Compound	Space group	Method	Result
19H-silicon carbide	-	DFT-PBE	unit-cell volume 398.4 Å³; number of formula units Z 19
cesium thallium telluride CsTlTe	P21/m	DFT-r2SCAN	unit cell volume 268.9 Å³; number of formula units Z 2; volume per atom 44.82 Å³
indium gallium aluminum arsenide In2GaAlAs4	Pmm2	DFT-r2SCAN	unit-cell volume 204.3 Å³; number of formula units Z 1
TaGaSeCl4	C2	DFT-r2SCAN	cell volume 396.8 Å³; number of atoms in the cell 14; volume per atom 28.35 Å³
BiSbTe3	R3m	PBE+D3(BJ)	unit cell volume (hexagonal axes, 15 atoms) 488.3 Å³
lithium yttrium aluminum silicide LiYAlSi2	Imm2	PET-OMat-S (machine-learned potential)	volume of the conventional unit cell (Z = 2) 191.9 Å³
MgCrRh4Ga2 intermetallic	P4/mmm	DFT-r2SCAN	conventional cell volume 109.5 Å³; number of atoms in the cell 8; volume per atom 13.69 Å³
Ta5W4 intermetallic	P-3m1	mBEEF	volume of the unit cell 147.0 Å³; number of formula units Z 1
V2Cu5Ni intermetallic	P-4m2	DFT-r2SCAN	unit-cell volume 94.24 Å³; number of formula units Z 1
scandium tantalate	P-4m2	DFT-r2SCAN	volume of the unit cell (6 atoms) 63.07 Å³; volume per atom 10.51 Å³
Mn2FeCo intermetallic	Immm	DFT-PBEsol	unit cell volume 85.80 Å³; number of atoms in the cell 8
Sn4S3Se	P4/mmm	MACE-MPA-0 (machine-learned potential)	conventional cell volume 206.6 Å³; number of formula units Z 1; volume per atom 25.82 Å³
bismuth cobalt gallium oxide BiCoGaO6	P-31c	r2SCAN+U+rVV10	unit-cell volume 188.5 Å³; number of atoms in the cell 18; volume per atom 10.47 Å³
iron nickel boride FeNiB2	Amm2	PET-OMat-S (machine-learned potential)	unit cell volume 63.60 Å³; number of atoms in the cell 8
rock-salt hafnium nitride	Fm-3m	r2SCANh	conventional cell volume (Z = 4) 92.32 Å³; volume per atom 11.54 Å³
Ge3S2Sn3Te4	Pm	MACE-MPA-0 (machine-learned potential)	cell volume 345.7 Å³; number of atoms in the cell 12